Computed values

Compound  Symmetry  Method  Remark  Result
Bi5 Ni2 Sc1 Y2  #115  r²SCAN+rVV10  -  cell volume V 492.6 Å³; number of formula units Z 2
Re4 Si1 V3  #229  r2SCAN  -  cell volume 217.1 Å³; number of atoms in the cell 16
Ag1 La1  #221  r2SCAN  -  unit-cell volume 55.51 Å³; number of atoms in the cell 2
TiAl5TaMn2  Cm  PBEsol  -  cell volume 256.7 Å³; number of formula units Z 2
indium  #221  r²SCAN+D3(BJ)  -  unit cell volume 27.55 Å³; number of atoms in the cell 1
Ce1 Pt1  #63  PET-OMATPES (a learned potential that was trained on r²SCAN), at its own relaxed structure and not DFT's  -  unit-cell volume 193.0 Å³; number of atoms in the cell 8; volume per atom 24.13 Å³
Ac2 Pd1 Te4  #123  r²SCAN+rVV10  -  cell volume 246.9 Å³; number of formula units Z 1
Cu2 F22 Na3 V3  #2  r²SCAN+U+rVV10  -  unit cell volume 375.0 Å³; number of formula units Z 1; volume per atom 12.50 Å³
4H-silicon carbide  -  CHGNet 0.3.0 (machine-learned potential)  -  cell volume V (8 atoms) 84.02 Å³
CsO4Br  I41/amd  r2SCAN  -  unit cell volume (24 atoms) 485.8 Å³; volume per atom 20.24 Å³
Ba2 La1 O6 Sb1  #148  PBE  -  unit-cell volume (hexagonal axes) 495.4 Å³; number of formula units Z 3
Na2AgAsSeS3  Cm  PBEsol  -  unit cell volume (16 atoms) 369.3 Å³
cuprous aluminate  #160  MACE-MPA-0 (machine-learned potential)  -  cell volume V (hexagonal axes, Z = 3) 138.8 Å³; volume per atom 11.57 Å³
Cl9 Fr3 Sb2  #187  r²SCAN+rVV10  -  cell volume V 495.6 Å³; number of atoms in the cell 14
B2 Co2 Fe1 Mn1  #42  PBEsol  -  unit cell volume 204.0 Å³; number of formula units Z 4
Ge2 Sb1 V1  #160  PBEsol  -  cell volume V (hexagonal axes) 230.1 Å³; number of formula units Z 3; volume per atom 19.17 Å³
Cl4 Co5 Mo4 Na2 O16  #2  r²SCAN+U  -  unit cell volume (Z = 1) 476.5 Å³
H12 Li3 Na1 O24 Si8  #1  PBEsol  doubtful: the cell isn't fully relaxed  unit cell volume 490.7 Å³; number of atoms in the cell 48; volume per atom 10.22 Å³
Mo1 O10 Pb4 W1  #8  SevenNet-0 (machine-learned potential)  -  cell volume 600.8 Å³; number of formula units Z 2; volume per atom 18.77 Å³
Ag3 S2 Sb1 Se2  #1  PBEsol  -  unit-cell volume (Z = 1) 198.2 Å³
MnCoPd2Ni8  P-1  r2SCAN  -  conventional cell volume 139.8 Å³; number of atoms in the cell 12; volume per atom 11.65 Å³
Cu1 Ni5 Sn6  #164  r2SCAN  -  cell volume V 206.8 Å³; number of atoms in the cell 12
K1 N2 Na1 Pb1  #115  PET-MAD-S 1.6 (machine-learned potential)  -  cell volume (5 atoms) 104.7 Å³
Be1 S2 Zn1  #160  AM05  -  cell volume (hexagonal axes) 202.7 Å³; number of formula units Z 3
O4 V1 W1  #60  r2SCAN  -  volume of the unit cell (24 atoms) 252.0 Å³; volume per atom 10.50 Å³
Ni2Mn5O12  P-1  PBE  -  conventional cell volume 191.0 Å³; number of atoms in the cell 19; volume per atom 10.05 Å³
Cu3 Mg2 Ni1  #166  PBEsol  -  volume of the conventional unit cell (hexagonal axes) 245.0 Å³; number of atoms in the cell 18; volume per atom 13.61 Å³
La2ScFeO6  P4/mmm  PET-OMat-S (machine-learned potential)  -  conventional cell volume (Z = 1) 129.0 Å³
ZnAl  R-3m  PW91  doubtful: it relaxed to a cell whose proportions differ from the given one's by over 8%  unit cell volume (hexagonal axes) 95.67 Å³; number of formula units Z 3
Co2 Ge3 Sc3  #63  PBE  -  volume of the unit cell 530.6 Å³; number of atoms in the cell 32; volume per atom 16.58 Å³
Ag7 Al2  #164  r2SCAN  -  unit-cell volume (Z = 1) 150.9 Å³
Mg3 S2 Se1  #164  r2SCAN  -  cell volume V (6 atoms) 110.8 Å³; volume per atom 18.46 Å³